DFT results

monoclinic Ga₂Se₃
functional: DFT-HSE06
volume of the conventional unit cell: 513.2 Å³
number of atoms in the cell: 20
volume per atom: 25.66 Å³

GaAsHBr (Pmn2₁)
functional: r2SCAN+rVV10
volume of the conventional unit cell (8 atoms): 181.3 Å³